| Crystal | Symmetry | System | Method | Result |
|---|---|---|---|---|
| SrTi0.5Zr0.5O3–SrHfO3 heterointerface grown on SrTi0.5Zr0.5O3(001) | - | - | a dielectric-dependent hybrid + SOC | hole barrier from the first layer into the second 0.287 eV; computed first layer's gap 4.598 eV; computed second layer's gap 6.327 eV |
| As1 F10 H1 Pb2 | P-1 | - | HSE06 hybrid DFT | computed least direct gap 6.23 eV; computed band gap with spin-orbit coupling 6.03 eV; computed least direct gap with spin-orbit coupling 6.03 eV |
| Ag1 Pd1 Tl1 Zr1 | F-43m | - | SevenNet-0 (machine-learned potential) | lowest optical phonon at the zone centre (negative if imaginary) 75.97 cm⁻¹ |
| Ca1 O2 Zn1 | Cmcm | - | rigid-ion Morse (force field) | volume 12.4 Å³ per atom |
| Cl8 Fe2 K1 Pd1 | C2/m | - | r²SCAN+U+rVV10 | net moment 0.00 μB per atom |
| In1 Nb3 O9 | P21 | - | r²SCAN+rVV10 | density 5.75 g/cm³; energy above competing phases 58 meV/atom; cohesive energy 6.44 eV/atom |
| Br6 In1 Pb2 Tl1 | R3 | - | r²SCAN+rVV10 | mean Bader basin volume (Tl) 35.6 Å³; mean Bader basin volume (Pb) 26.2 Å³; mean Bader basin volume (In) 35.4 Å³; mean Bader basin volume (Br) 40.4 Å³ |
| Ta4ZrVN6 | P-6 | - | DFT (PBEsol) | lowest optical phonon at the zone centre (negative if imaginary) 148.7 cm⁻¹; resistivity from phonons at 300 K (in the basal plane) 22.04 μΩ cm; resistivity from phonons at 300 K (along c) 18.12 μΩ cm; electron-phonon coupling constant λ 0.234; electrons' mean free path at 300 K 14.41 nm |
| Sr2GaZrS5 | Cmc21 | - | r2SCAN meta-GGA | net moment 0.00 μB per atom |
| CaY5In4 | P4/mmm | - | r2SCAN meta-GGA | mean Bader charge (Ca) 1.08 e; mean Bader charge (Y) 1.00 e; mean Bader charge (In) -1.52 e |
| Y3AgSiS7 | P63 | at 300 K | r2SCAN meta-GGA | median free path (heat carriers) 20 nm; median speed (heat carriers) 2.5 km/s; median lifetime (heat carriers) 7.6 ps |
| ZrPd9Al2 | P4/mmm | - | r2SCAN meta-GGA | interband ε2 (0.5 eV) 52; interband ε2 (0.75 eV) 44; interband ε2 (1 eV) 28; interband ε2 (1.25 eV) 22; interband ε2 (1.5 eV) 28; interband ε2 (2 eV) 33 |
| sulvanite-type Cu3VSe4 (110) with an antifluorite Na2O (110) overlayer | - | - | r²SCAN+rVV10 with HSE06 band edges | valence offset (film less substrate) -0.909 eV; conduction offset (film less substrate) 0.987 eV |
| Cr1 Mo1 O7 V1 | P-1 | - | r²SCAN+U | energy above hull 5 meV/atom; density 3.70 g/cm³ |
| Rb2Mo9S11 | R-3c | - | r2SCAN meta-GGA | states at the Fermi level 0.46 per eV per atom |
| K4 Se9 Ta2 | P-1 | - | r²SCAN0 | computed least direct gap 3.23 eV; density 4.27 g/cm³; energy above competing phases 24 meV/atom |